Computed values

HgTe₂Zn (I4̄2d) was studied in SevenNet-0 (machine-learned potential), where its unit cell volume (16 atoms) equals 526.9 Å³.